DFT results

Compound; Space group; Method; Remark; Energy relative to the Cmmm ordering [meV atom⁻¹]
Sc4CSeS2; P-1; BEEF-vdW; doubtful: it includes the strain energy of another functional's geometry; 29.92